[DFT (LDA)] CaRh2Ge2 [I4/mmm], on the lattice of CaRh2Si2: D(E) averaged from about 0.2 eV below to about 0.2 eV above EF = 0.308 states/eV per atom
[DFT (PBE)] rock-salt YS [Fm-3m], +1.6% biaxial strain in the (001) plane: D(E) averaged from about 0.2 eV below to about 0.2 eV above EF = 0.472 states/eV per atom, avg. Fermi velocity vF = 8.386 10⁵ m/s, isotropically averaged Drude plasma energy = 6.557 eV, intraband plasma frequency ωp (E ∥ ab) = 6.498 eV, c-axis Drude plasma frequency = 6.673 eV, direction-averaged resistivity scaling figure of merit (ρ0λ) = 10.42 10⁻¹⁶ Ω m²
[DFT (LDA)] HfZr2NbN4 (hafnium zirconium niobium nitride) [P-6m2, No. 187]: D(E) averaged from about 0.2 eV below to about 0.2 eV above EF = 0.354 states/eV per atom
[DFT (r2SCAN)] hcp magnesium metal [P63/mmc, No. 194], +3% biaxial strain in the (0001) plane: D(E) averaged from about 0.2 eV below to about 0.2 eV above EF = 0.391 states/eV per atom, avg. Fermi velocity vF = 9.416 10⁵ m/s, isotropically averaged Drude plasma energy = 7.298 eV, intraband plasma frequency ωp (E ∥ ab) = 7.334 eV, c-axis Drude plasma frequency = 7.226 eV, direction-averaged resistivity scaling figure of merit (ρ0λ) = 10.91 10⁻¹⁶ Ω m²
[DFT (r2SCAN)] L12 MgAg3 [Pm-3m], -2.4% biaxial strain in the (001) plane: D(E) averaged from about 0.2 eV below to about 0.2 eV above EF = 0.261 states/eV per atom, avg. Fermi velocity vF = 12.71 10⁵ m/s, isotropically averaged Drude plasma energy = 8.967 eV, intraband plasma frequency ωp (E ∥ ab) = 8.865 eV, c-axis Drude plasma frequency = 9.168 eV, direction-averaged resistivity scaling figure of merit (ρ0λ) = 8.575 10⁻¹⁶ Ω m²
[DFT (PBEsol)] L12 AuCu3 [Pm-3m]: D(E) averaged from about 0.2 eV below to about 0.2 eV above EF = 0.281 states/eV per atom, polycrystalline shear modulus in the Voigt-Reuss-Hill approximation = 57.07 GPa, E_VRH = 154.4 GPa, C11 = 219.5 GPa, C12 = 152.7 GPa, C44 = 81.69 GPa [experiment: C11 190.7 GPa (fcc, single crystal, ordered), C12 138.3 GPa (fcc, single crystal, ordered), C44 68 GPa (L1_2, single crystal, 298 K); AuCu3 (fcc, Fm-3m): Young's modulus 114.74 GPa (polycrystal)]
[DFT (PBEsol)] Ru-Al compound Ru2Al3 [I4/mmm, No. 139]: D(E) averaged from about 0.2 eV below to about 0.2 eV above EF = 0.274 states/eV per atom, isotropically averaged Drude plasma energy = 4.329 eV, intraband plasma frequency ωp (E ∥ ab) = 4.851 eV, c-axis Drude plasma frequency = 3.026 eV, direction-averaged resistivity scaling figure of merit (ρ0λ) = 16.69 10⁻¹⁶ Ω m², ρλ figure of merit for basal-plane transport = 13.64 10⁻¹⁶ Ω m²
[DFT (PBEsol)] AlB2-type HfB2 [P6/mmm], -1.6% uniaxial strain along [0001]: D(E) averaged from about 0.2 eV below to about 0.2 eV above EF = 0.105 states/eV per atom, isotropically averaged Drude plasma energy = 4.676 eV, intraband plasma frequency ωp (E ∥ ab) = 4.798 eV, c-axis Drude plasma frequency = 4.424 eV, direction-averaged resistivity scaling figure of merit (ρ0λ) = 22.12 10⁻¹⁶ Ω m², ρλ figure of merit for basal-plane transport = 20.84 10⁻¹⁶ Ω m²
[vdW-DF-cx] Al-Nb-Ru compound Al2NbRu3 [P4/mmm, No. 123]: D(E) averaged from about 0.2 eV below to about 0.2 eV above EF = 0.396 states/eV per atom
[LDA+SOC] hexagonal tantalum diboride: D(E) averaged from about 0.2 eV below to about 0.2 eV above EF = 0.329 states/eV per atom, avg. Fermi velocity vF = 8.646 10⁵ m/s
[DFT (LDA)] W-Ru-Al compound WRu2Al [Fm-3m, No. 225], on the lattice of NbRu2Al: D(E) averaged from about 0.2 eV below to about 0.2 eV above EF = 1.169 states/eV per atom, avg. Fermi velocity vF = 2.390 10⁵ m/s
[DFT (PBEsol)] NaCl-type lanthanum antimonide: D(E) averaged from about 0.2 eV below to about 0.2 eV above EF = 0.153 states/eV per atom, avg. Fermi velocity vF = 5.040 10⁵ m/s